As2 Br3 Fe2 N3 (space group P1), constrained to the Fe2P2N3Br3 lattice
functional: rVV10
largest spin moment on one atom: 2.828 μB

BeAlPTe (space group R3m)
functional: HSE06+D3
theoretical band gap: 2.18 eV

Rh2 Ru1 Ti3 (space group P4/mmm)
functional: r2SCAN
electrons per atom (filled shells, Ti 3d): 2.7
band centre from the Fermi level (filled shells, Ti 3d): -2.97 eV
electrons per atom (filled shells, Ru 4d): 7.4
band centre from the Fermi level (filled shells, Ru 4d): -3.37 eV
electrons per atom (filled shells, Rh 4d): 8.3
band centre from the Fermi level (filled shells, Rh 4d): -3.71 eV

Ca1 Mg1 O2 Rh2 (space group Fmmm)
functional: r2SCAN
density of states within about 0.4 eV of the Fermi level: 0.581 states/eV per atom

Nb2 Ni1 Si2 (space group Immm)
functional: r²SCAN, harmonic
top of the phonon spectrum by r2SCAN: 497 cm⁻¹
lowest phonon among the waves that double the cell (negative if imaginary) by r2SCAN: 128 cm⁻¹
ratio of the lowest phonon gap's upper edge to its lower (1 if there is no gap) by r2SCAN: 1.19
harmonic heat capacity per volume at 298 K by r2SCAN: 2.511 MJ/(m³·K)

PrCuSn2 (space group Cmcm)
functional: r2SCAN
plasma frequency: 2.95 eV
rms Fermi velocity: 6.34 ×10⁵ m/s
resistivity times mean free path: 39.1 ×10⁻¹⁶ Ω m²
lowest plasma frequency: 2.16 eV
highest plasma frequency: 3.50 eV
resistivity times mean free path along best axis: 30.7 ×10⁻¹⁶ Ω m²

Ba2Cu2Al (space group Immm)
functional: r2SCAN
states at the Fermi level: 0.79 per eV per atom

NaAuO2 (space group Cmcm)
functional: HSE06@PBE
theoretical smallest direct gap: 3.470 eV